Calculated properties

* SrHf<sub>8</sub>C<sub>2</sub>N<sub>8</sub> (space group P2/m, monoclinic): r2SCAN mass density 10.78 g/cm3, decomposition energy (negative if stable) 15 meV atom⁻¹, atomization energy per atom 7.33 eV per atom, DOS(E<sub>F</sub>) 0.10 per eV per atom